Calculated properties

| crystal | space group | system | experiment | method | remark | result |
|---|---|---|---|---|---|---|
| SrCa₂MgF₈ | P2/m, no. 10 | - | - | r2SCAN | - | electron polaron coupling constant α 4.81; Eb (electron polaron) 245 meV; conduction-band polaron mass 2.0 m₀; average ħω_LO 47 meV |
| MgGeSbAs | C2, no. 5 | C2-type order, 67% pairs of dissimilar atoms | - | r2SCAN | - | energy per atom referenced to the I212121 atomic arrangement 0.001 meV atom⁻¹ |
| TiVFe₄Si₂ | P4/mmm, no. 123 | - | - | r2SCAN | - | heat of formation -0.42 eV/atom |
| CrTc2C2 | P63/mmc | - | - | PBEsol | - | density 9.11 g cm⁻³; energy above the convex hull of competing phases 31 meV atom⁻¹; density of states at the Fermi energy 0.42 per eV per atom |
| Zr₆Ga₂P | P6̄2m, no. 189 | - | - | PET-MAD-S 1.6 (machine-learned potential) | - | second-order elastic constant C44 51.78 GPa; VRH Poisson's ratio 0.349; isotropic aggregate VP 4.858 km s⁻¹; isotropic aggregate VS 2.342 km s⁻¹; elastic Debye temperature θD 288.2 K |
| Tb₃InN | Pm3̄m, no. 221 | (100) surface, terminated by TbIn over Tb₂N | - | r2SCAN | - | work function 3.14 eV |
| BeZrTe | Cmmm, no. 65 | - | - | r2SCAN+rVV10 | - | real part of the dielectric function at 633 nm 8.8; imaginary part of the dielectric function at 633 nm 10 |
| Mn2PbAs2 | I4/mmm | - | - | a learned potential, on a structure that the potential relaxed and DFT didn't | - | equilibrium volume V0 from ML force field relaxation only (no DFT relaxation) 21.06 A^3/atom; formation energy from a machine-learning potential on its own relaxed structure without DFT relaxation -0.088 eV/atom; MLIP energy above competing phases (MLIP-relaxed structure, no DFT relaxation) 195 meV atom⁻¹ |
| NaBa₃NpO₆ | R3̄c, no. 167 | - | - | r2SCAN | - | effective mass of holes in the a–b plane 24 m₀; c-axis hole effective mass 8.8 m₀ |
| USbS₄ | P2/m, no. 10 | - | - | r2SCAN+rVV10 | - | average volume per atom 26.1 A^3/atom |
| Cu₃Si₂ | R3̄m, no. 166 | (0001) surface, thickness t = 9.8 Å | - | r2SCAN+D4 | - | γ_surf 2.06 J m-2 |
| Ba4RuCuZn2 | P-6m2 | - | - | r2SCAN+rVV10 | - | Pugh ratio (K/G) 3.45; longitudinal speed of sound 2.36 km s⁻¹; shear sound velocity 1.08 km s⁻¹; mean sound speed 1.22 km s⁻¹; θ_Debye 110 K; minimum lattice contribution to the thermal conductivity 0.23 W m-1 K-1 |
| Nd₄MgRu | F4̄3m, no. 216 | - | - | r2SCAN | - | ratio of absorption cross-section to particle volume for a small sphere suspended in water at wavelengths of 400 to 700 nm 14 μm²/μm³; ratio of absorption cross-section to particle volume for a small sphere suspended in water at wavelengths of 700 to 1350 nm 4.7 μm²/μm³ |
| CaLaAgTe₃ | P2₁/m, no. 11 | F substituting for Te, Wyckoff position 2e at (0.58, 0.25, 0.34) | - | HSE06 | - | (1+/0) thermodynamic transition level above the valence band edge 1.23 eV; donor ionization energy (1+/0) 0.03 eV |
| Cs₃NdAs₂O₆ | P3̄m1, no. 164 | - | - | r2SCAN | 4f levels left out | distance to the convex hull 0.0 meV atom⁻¹; density 5.05 g cm⁻³ |
| trigonal Co₂AlSi₂(112̄0)/orthorhombic Ta₅B₆(010) | - | - | - | r2SCAN+rVV10 | - | shortest interatomic distance across the interface 1.93 Å |
| HfCoPtIn | F4̄3m, no. 216 | - | - | r2SCAN | - | electronic density of states N(EF) with SO coupling 0.25 per eV per atom |
| Sr₂MnPt₃Sb₄ | P4̄m2, no. 115 | - | - | r2SCAN+SOC | - | MCA constant -0.34 MJ/m³; E_MCA -0.51 meV per magnetic atom; spin-only saturation magnetization μ₀M_s 0.21 T |
| Y₂WMoC₃ | Cm, no. 8 | - | - | r2SCAN | - | W–C nearest-neighbor distance 2.02 Å; Mo–C nearest-neighbor distance 2.04 Å; Y–C nearest-neighbor distance 2.43 Å |
| Ca2Pt2In | C2/c | - | - | r2SCAN | - | incompressibility 77 GPa |
| BiIrSe | P2₁3, no. 198 | - | - | r2SCAN | - | average volume per atom 21.3 A^3/atom |
| selenium | C2/c, no. 15 | external pressure of 4 GPa | Se (trigonal, P3121) at ambient pressure: hole mass = 1.4 m_e (density-of-states) | PBEsol+D3 | doubtful: the gap is so narrow that the bands may be inverted | directional harmonic mean hole mass ⟨1/mh*⟩⁻¹ 0.301 m₀ |
| LiAgO | I4/mmm, no. 139 | - | - | r2SCAN | - | incompressibility 73 GPa |
| CaMn₂SnO₆ | R3, no. 146 | In substituting for Sn, on 1 of 4 sublattice sites | - | r2SCAN+rVV10 | - | net spin magnetisation per cell 31 μB; largest atomic spin magnetic moment 3.768 μB |
| HoAl₃C₃ | P6₃/mmc, no. 194 | - | - | r2SCAN | - | incompressibility 170 GPa |
| barium phosphide | I4̄2d, no. 122 | (110) surface, terminated by a half layer of P over Ba, from the bulk band edges | - | HSE06 | - | surface ionization potential 3.25 eV |
| Li₅Ni₅Sn₂O₁₂ | C2, no. 5 | - | - | r2SCAN+U | - | magnetic moment 0.00 μB per atom |
| Cu₃VTeS₃ | R3m, no. 160 | (112̄0) surface, terminated by Cu over S | - | r2SCAN | - | γ_surf 0.73 J m-2 |
| silver(II) fluorosulfate | P1̄, no. 2 | - | - | r2SCAN+rVV10 | - | maximum spin moment within an atomic sphere 0.51 μB |
| Pnnm RuAs2(001) on P21/m V2O5(001) | - | - | - | r2SCAN+rVV10 with HSE06 band edges | - | valence band offset of RuAs₂ with respect to V₂O₅ 1.97 eV; conduction band offset of RuAs₂ with respect to V₂O₅ 0.13 eV |
| Ca₃AsP₂ | P6̄2m, no. 189 | - | - | HSE06+D3 | - | calculated minimum vertical gap between the valence and conduction bands 1.70 eV; density 3.02 g cm⁻³; energy above the convex hull of competing phases 11 meV atom⁻¹ |
| ordered Mg₀.₂Cd₀.₈Se | I4̄, no. 82 | - | - | r2SCAN+rVV10 and r2SCAN | - | average ħω_LO 27 meV |